We ran DFT-r2SCAN on YNiGa3 (I-4m2) and found that its DOS(E_F) is 0.46 per eV per atom.
When LaSnTe (I4/mmm) is calculated with r2SCAN+rVV10, the DOS(E_F) is 0.60 per eV per atom.
When Y₃IrPd₂Al₃ (P6̄2m) is calculated with DFT-r2SCAN, the DOS(E_F) is 0.53 per eV per atom.
When CaHf₂N₃ (Immm) is calculated with DFT-r2SCAN, the DOS(E_F) is 0.32 per eV per atom.
When Sr₄InGe₃ (Pmm2) is calculated with DFT-r2SCAN, the DOS(E_F) is 0.23 per eV per atom.
We ran DFT-r2SCAN on AgZn (Cm) and found that its DOS(E_F) is 0.22 per eV per atom.
When Sc₂Ir₁₂P₇ (P6̄) is calculated with DFT-r2SCAN, the DOS(E_F) is 0.46 per eV per atom.
We ran DFT-r2SCAN on ordered Mg₇Ga₀.₅Al₀.₅ (Amm2) and found that its DOS(E_F) is 0.39 per eV per atom.
We ran DFT-r2SCAN on Fe₅Ga₃Si₂ (Cmcm) and found that its DOS(E_F) is 0.43 per eV per atom.
When Ni₈Al₂Sb (C2/m) is calculated with DFT-r2SCAN, the DOS(E_F) is 0.79 per eV per atom.
When Sr₂Pd₂Cu (Immm) is calculated with DFT-r2SCAN, the DOS(E_F) is 0.31 per eV per atom.
When V₂CrIr₉ (P4/mmm) is calculated with DFT-r2SCAN, the DOS(E_F) is 0.64 per eV per atom.